DFT results

O3c vacancy with one Nb neighbor in HfO2 under Δμ(O) = −3 eV by VASP (PBEsol, Makov-Payne) (remark: Fermi level 2 eV below the conduction edge) → formation energy 1.75 eV